Computed values

Sn₃HfO₈ (C222) by SG4 (remark: doubtful) → hole effective mass (harmonic mean over directions) 3.099 m_e
Ba₂TiVO₆ (I4/mmm) by hybrid DFT (HSE06) → maximum absolute local magnetic moment on V (atomic-sphere integration) 0.78 μ_B
ScIn₄N₅(010) slab (Cm), film thickness 3.5 Å by DFT (r2SCAN) → surface electron affinity 3.5 eV
Mg5Zn (P4/mmm), (100) surface, ending in half a plane of Mg2Zn over 3 Mg by DFT (r2SCAN) → isotropic surface stress f (tensile positive) 0.7 N/m